DFT results

According to HSE06+SOC, conduction-band electrons in tetragonal cadmium beryllium telluride CdBeTe2 (I-42d, No. 122) has a maximum PF/τ at room temperature with a Seebeck coefficient of at least 100 μV/K in magnitude of 12 ×10¹⁰ W/(m K² s). At the r2SCAN+SOC level, holes in the valence band of monoclinic BaSCNCl (P21/m, No. 11) shows a highest power factor normalised by the relaxation time at room temperature of 15 ×10¹⁰ W/(m K² s), a highest power factor normalised by the relaxation time at 600 K of 28 ×10¹⁰ W/(m K² s) and a highest power factor normalised by the relaxation time at 900 K of 32 ×10¹⁰ W/(m K² s). According to HSE06+SOC, conduction-band electrons in hexagonal Sr3CoC3N3 (P63/m, No. 176) has a highest power factor normalised by the relaxation time at room temperature of 3.8 ×10¹⁰ W/(m K² s), a highest power factor normalised by the relaxation time at 600 K of 11 ×10¹⁰ W/(m K² s) and a highest power factor normalised by the relaxation time at 900 K of 19 ×10¹⁰ W/(m K² s). At the HSE06+SOC level, electrons in chalcopyrite CuAlSe2 (I-42d) shows a maximum PF/τ at 600 K with a Seebeck coefficient of at least 100 μV/K in magnitude of 4.4 ×10¹⁰ W/(m K² s) and a maximum PF/τ at 900 K with a Seebeck coefficient of at least 100 μV/K in magnitude of 9.4 ×10¹⁰ W/(m K² s). According to r2SCAN+SOC, conduction-band electrons in monoclinic scandium indium fluoride ScInF4 (C2/c, No. 15) has a highest power factor normalised by the relaxation time at room temperature of 8.7 ×10¹⁰ W/(m K² s), a highest power factor normalised by the relaxation time at 600 K of 21 ×10¹⁰ W/(m K² s) and a highest power factor normalised by the relaxation time at 900 K of 31 ×10¹⁰ W/(m K² s). At the HSE06+SOC level, conduction-band electrons in cubic perovskite PbRbCl3 (Pm-3m, No. 221) shows a maximum PF/τ at 900 K with a Seebeck coefficient of at least 100 μV/K in magnitude of 9.3 ×10¹⁰ W/(m K² s). According to r2SCAN+SOC, holes in the valence band of triclinic RbAuS2O8 (P-1, No. 2) has a highest power factor normalised by the relaxation time at room temperature of 8.8 ×10¹⁰ W/(m K² s), a highest power factor normalised by the relaxation time at 600 K of 14 ×10¹⁰ W/(m K² s) and a highest power factor normalised by the relaxation time at 900 K of 15 ×10¹⁰ W/(m K² s). According to r2SCAN+SOC, conduction-band electrons in CrVO4-type InPO4 (Cmcm, No. 63) has a highest power factor normalised by the relaxation time at room temperature of 2.6 ×10¹⁰ W/(m K² s), a highest power factor normalised by the relaxation time at 600 K of 7.1 ×10¹⁰ W/(m K² s) and a highest power factor normalised by the relaxation time at 900 K of 13 ×10¹⁰ W/(m K² s).